Task: estimate the r²SCAN+rVV10 shifted to the HSE06 gap result for FeZr6Cl15 (Im-3m, no. 229).
Answer: direct absorption coefficient at 589 nm 6.3 per μm and theoretical maximum power conversion efficiency of a 0.5 μm thick solar cell from direct absorption 3.8 %